Simulation summary

Within PET-OMat-S (machine-learned potential), Zr2ScGe6 (space group P6/mmm) is found to have a unit cell volume of 176.7 Å³ and a number of atoms in the cell of 9.